{"formula": "rock-salt LaAs", "xc": "revPBE", "cell volume V [Å³]": 241.9, "number of atoms in the cell": 8}
{"formula": "Sc2VRu5B2", "sg": "P4/mbm, no. 127", "xc": "r2SCAN meta-GGA", "cell volume V [Å³]": 259.6, "number of formula units Z": 2, "volume per atom [Å³]": 12.98}
{"formula": "SrIrRhO6", "sg": "P312, no. 149", "xc": "MACE-MPA-0 (machine-learned potential)", "unit cell volume (9 atoms) [Å³]": 130.8, "volume per atom [Å³]": 14.53}
{"formula": "Sr2AlGeBi", "sg": "P21/m", "xc": "PET-OMAD-S (machine-learned potential)", "volume of the conventional unit cell [Å³]": 318.3, "number of atoms in the cell": 10, "volume per atom [Å³]": 31.83}
{"formula": "Pd4AgAu2", "sg": "C2/c, no. 15", "xc": "PET-OMAD-S (machine-learned potential)", "volume of the unit cell (Z = 4) [Å³]": 433.1, "volume per atom [Å³]": 15.47}
{"formula": "La2AlWN5", "sg": "P21/m, no. 11", "xc": "r2SCAN meta-GGA", "volume of the unit cell [Å³]": 583.9, "number of formula units Z": 4}
{"formula": "Mg2Pd3Zn", "sg": "P4/mmm, no. 123", "xc": "DFT (PBEsol)", "unit cell volume (6 atoms) [Å³]": 89.40}
{"formula": "Pb3Hf2TiO9", "sg": "Pm, no. 6", "xc": "TPSS", "volume of the unit cell [Å³]": 206.0, "number of formula units Z": 1}
{"formula": "CoSnO3", "sg": "R-3, no. 148", "xc": "DFT (PBE)", "remark": "not the ground state", "unit cell volume (hexagonal axes) [Å³]": 356.2, "number of formula units Z": 6}
{"formula": "RuO2", "sg": "P21/m, no. 11", "xc": "r2SCAN meta-GGA", "unit-cell volume (Z = 2) [Å³]": 70.50}
{"formula": "ThZr5C5N", "sg": "P21/m, no. 11", "xc": "r2SCAN meta-GGA", "conventional cell volume [Å³]": 333.4, "number of atoms in the cell": 24}
{"formula": "Gd3HfO", "sg": "P-4m2, no. 115", "xc": "MACE-MPA-0 (machine-learned potential)", "unit cell volume [Å³]": 115.7, "number of formula units Z": 1}
{"formula": "Cs2CdZnF6", "sg": "Fm-3m, no. 225", "xc": "AM05", "conventional cell volume [Å³]": 663.5, "number of atoms in the cell": 40}
{"formula": "CaYSi4", "sg": "I-4m2", "xc": "r2SCAN meta-GGA", "volume of the conventional unit cell (Z = 2) [Å³]": 239.9}
{"formula": "Mn4Rh2IrPt", "sg": "I4/mmm, no. 139", "xc": "r2SCAN meta-GGA", "volume of the unit cell [Å³]": 222.2, "number of formula units Z": 2}
{"formula": "SrAl2NbO6", "sg": "R32, no. 155", "xc": "r2SCAN meta-GGA", "unit cell volume (hexagonal axes) [Å³]": 305.5, "number of formula units Z": 3, "volume per atom [Å³]": 10.18}
{"formula": "CuAgGaBO4", "sg": "I-4, no. 82", "xc": "DFT (PBEsol)", "volume of the unit cell [Å³]": 164.9, "number of formula units Z": 2, "volume per atom [Å³]": 10.31}
{"formula": "K2PtCl6-type K2TiCl6", "xc": "r2SCAN+rVV10", "cell volume V (36 atoms) [Å³]": 908.1}
{"formula": "Pb3(CO3)2F2", "sg": "C2, no. 5", "xc": "r2SCAN+rVV10", "volume of the conventional unit cell [Å³]": 349.4, "number of formula units Z": 2}
{"formula": "SnPbSi2", "sg": "R3m, no. 160", "xc": "PET-OMat-S (machine-learned potential)", "unit cell volume (hexagonal axes, Z = 6) [Å³]": 698.1}
{"formula": "MgSnPAs", "sg": "I212121", "xc": "r2SCAN meta-GGA", "conventional cell volume [Å³]": 419.7, "number of atoms in the cell": 16}
{"formula": "Ba6Cu5O15", "sg": "R32, no. 155", "xc": "r2SCAN meta-GGA", "volume of the conventional unit cell (hexagonal axes, Z = 3) [Å³]": 1124}
{"formula": "Y6PdAg5", "sg": "Cmmm, no. 65", "xc": "r2SCAN meta-GGA", "unit cell volume (24 atoms) [Å³]": 561.4}
{"formula": "Cd2Pb2SeTe3", "sg": "R3m, no. 160", "xc": "DFT (PBEsol)", "conventional cell volume (hexagonal axes) [Å³]": 907.7, "number of formula units Z": 3, "volume per atom [Å³]": 37.82}